Simulation summary

Ba3Lu4O9 [R-3, rhombohedral]; DFT-r2SCAN; harmonic average of the effective mass of holes over crystal directions: 1.484 m0
NaCu2AcF8 [I422, tetragonal]; DFT-r2SCAN; theoretical Eg (direct): 2.53 eV; theoretical SOC-corrected band gap: 2.45 eV
Rh3CuZn2 [Cmmm, orthorhombic]; DFT-r2SCAN; magnetic moment: 0.09 Bohr magnetons per atom
TbPtP [F-43m, cubic]; PET-OMat-S (machine-learned potential); lowest q = 0 optical phonon frequency ν_opt (minus sign if imaginary): 118.8 cm⁻¹
Ga2SSeTe [Cm, monoclinic]; vdW-DF2 (remark: without LO-TO splitting); ω_max(Γ): 276 cm⁻¹
Na6TiCl8 [R-3m, rhombohedral]; r²SCAN+U; energy above the ground-state hull: 0.0 meV/atom; crystal density: 2.23 g/cc
Ca3Fe2Mo2O12 [P1]; r²SCAN+U; me* (DOS): 4.6 m0; conduction band effective density of states Nc at 300 K: 2.4e+20 cm⁻³; energy separation to the next conduction band of the same spin: 0.02 eV; valence-band hole effective mass: 7.9 m0; hole density-of-states effective mass: 7.8 m0; valence band effective density of states Nv at 300 K: 5.5e+20 cm⁻³
MgCu2 [Fd-3m]; DFT-r2SCAN; modulus of rigidity (G): 32.7 GPa; modulus of elasticity: 88.9 GPa; Poisson ratio (ν): 0.36; crystal density: 5.97 g/cc; hydrostatic bulk modulus: 104 GPa; A^U: 1.0; vs measured: shear modulus = 36 GPa (Voigt average from measured stiffnesses), density = 5.76 g/cm³ (single crystal, 298 K), bulk modulus = 89.4 GPa (Voigt average from measured stiffnesses)
La6Ge2Sb3Te [C2/m, monoclinic]; r²SCAN+rVV10; bulk elastic modulus: 58 GPa
SrCaMgAsP [Cmc21, orthorhombic]; r²SCAN+rVV10; energy above the ground-state hull: 1 meV/atom; E_coh: 3.80 eV/atom; crystal density: 3.34 g/cc
Sr3Ni4Ir2As6 [Immm, orthorhombic]; DFT-r2SCAN; energy width ΔE of the hyperbolic window: 0.00 eV; average interband contribution to Im(ε) in the 800–2500 nm range: 27
NiGe3P4 [I-42m, tetragonal], temperature: 600 K; DFT-r2SCAN; κ_lat: 23 W/m-K; phonon thermal conductivity of the isotopically pure crystal: 24 W/m-K; lattice thermal conductivity of a polycrystal with 100 nm grains: 11 W/m-K; lattice contribution to the thermal diffusivity: 11 mm²/s; isochoric heat capacity per unit volume: 2.12 MJ/(m³ K); heat-capacity-weighted mean anharmonic linewidth relative to frequency (%): 1.2
MgCdSn2P4 [I-4, tetragonal]; DFT-PBEsol (remark: without LO-TO splitting); ω_max(Γ): 361 cm⁻¹
LiMn4O8 [P212121, orthorhombic], temperature: 300 K; r²SCAN+U; κ_lat (a axis): 14 W/m-K; κ_lat (b axis): 14 W/m-K; κL along c: 14 W/m-K
TlMnNpS4 [P21/m, monoclinic]; DFT-r2SCAN; intraband plasma frequency: 0.56 eV; root mean square (RMS) electron velocity on the Fermi surface: 1.49 ×10⁵ m/s; resistivity–mean free path product (ρλ): 247 ×10⁻¹⁶ Ω m²; minimum plasma frequency: 0.31 eV; plasma frequency along the direction where it is highest: 0.74 eV; resistivity–mean free path product along the best axis: 151 ×10⁻¹⁶ Ω m²
C4H10N4O2 [P-1, triclinic]; r²SCAN+D3(BJ) (remark: doubtful: the cell isn't fully relaxed); theoretical E_gap: 5.36 eV